Simulation summary

## KNiH3 (potassium nickel hydride) (Pm-3m)
r2SCAN meta-GGA results
E_form: -0.11 eV per atom

## FePtB2 (Amm2)
DFT (PBE) results
E_form: -0.10 eV per atom

## SnGeO3 (R-3)
r2SCAN+rVV10 results
E_form: -1.72 eV per atom

## Mg2Hf3Ta2O13 (magnesium hafnium tantalum oxide) (P-1), without spin polarization
HSE06 hybrid DFT results
E_form: -3.15 eV per atom

## Hf2GeO6 (C2/c)
r2SCAN meta-GGA results
E_form: -3.07 eV per atom

## La2Ir3Si (lanthanum iridium silicide) (R-3m)
DFT (PBE) results
E_form: -0.80 eV per atom

## Ba3Pb2Br10 (barium lead bromide) (Pnma)
r2SCAN+rVV10 results
E_form: -1.95 eV per atom

## LaCdTl intermetallic (P-62m)
r2SCAN meta-GGA results
E_form: -0.49 eV per atom

## KBa4Nb3S12 (potassium barium niobium sulfide) (P1)
r2SCAN meta-GGA results
E_form: -1.73 eV per atom

## LiRh2Si2 (lithium rhodium silicide) (I4/mmm)
r2SCAN meta-GGA results
E_form: -0.75 eV per atom

## ZnAl3ZrN5 (R3m)
r2SCAN+rVV10 results
E_form: -1.44 eV per atom

## HgS (mercury sulfide) (P3121)
PET-OMAD-S (machine-learned potential) results
E_form: -0.08 eV per atom
experiment: formation enthalpy = -13.9 kcal/mol (cinnabar, 298 K)